crystal  space group  system  method  remark  result
Hf2Ni2GaBi  Fdd2  As substituting for Bi, 1 in 4  SCAN+rVV10  doubtful: it includes the strain energy of another functional's geometry  substitution energy E_sub -1.2 eV
VMnRu  P3m1  -  DFT-r2SCAN  -  N(E_F) 0.58 per eV per atom
SrGaAl  P-6m2  -  DFT-r2SCAN  -  Bader volume averaged over Sr sites 21.3 Å3; Bader volume averaged over Ga sites 38.2 Å3; Bader volume averaged over Al sites 20.8 Å3
AsP  R-3m  -  r²SCAN+rVV10  -  maximum ρλ over the transport axes 111 ×10⁻¹⁶ Ω m²